{"compound": "NaAcS2", "space_group": "No. 166", "method": "r2SCAN+rVV10", "magnetization M [μB/atom]": 0.00}